Within HSE03, Ga1 H6 Ru1 (space group R-3) (remark: another spin order may be lower) is found to have a magnetic moment per formula unit of 1.00 μB.
Within PBEsol, Co16 Hf1 Ru4 Zr3 (space group P-43m) (remark: another spin order may be lower) is found to have a total magnetic moment of 25.26 μB per formula unit.
Ni2 Ru1 V5 (space group Pmm2) was studied in r2SCAN (remark: the magnetic order is undecided), where its total spin moment equals 0.00 μB/formula unit.
Within PBEsol, Eu3Pd4In4 (space group I-43m) (remark: another spin order may be lower) is found to have a total spin moment of 21.03 μB per formula unit.
Within r2SCAN, tantalum monosulfide (space group P-6m2) is found to have a magnetic moment of 0.00 μB/formula unit.
As1 Be3 Ca3 P3 (space group P6_3mc) was studied in r2SCAN, where its M_tot equals 0.51 μB per formula unit.
F6 In1 Y1 (space group Amm2) was studied in r2SCAN, where its magnetic moment per formula unit equals 0.00 μB.
HfMn5O6 (space group P-6) was studied in r2SCAN (remark: not the ground state), where its net moment equals 23.07 μB/formula unit.
Within rev-vdW-DF2, VSe2 (space group R3m) is found to have a net moment per formula unit of 0.35 μB.
Within r2SCAN+rVV10, Bi1 In1 Se1 (space group Pnma) is found to have a total spin moment per formula unit of 0.00 μB.
Within HSE06, VWTaO6 (space group P42nm) (remark: not the ground state) is found to have a total spin moment of 2.00 μB/formula unit.
Within PBEsol, Co5 Fe4 Mn1 (space group P2/m) (remark: doubtful; another spin order may be lower) is found to have a total spin moment of 8.82 μB/formula unit.
Au4 Cd9 (space group I4/mmm) was studied in r2SCAN, where its total magnetic moment equals 0.00 μB/formula unit.
Within r2SCAN, MnAlB (space group C2/m) is found to have a net moment of 0.00 μB/formula unit.
Within r2SCAN, Ba1 Hg4 Sr1 (space group P6/mmm) is found to have a net magnetic moment of 0.00 μB/formula unit.
Within r2SCAN, Al1 B1 Gd1 Ni3 (space group P6/mmm) is found to have a net magnetic moment of 7.75 μB/formula unit.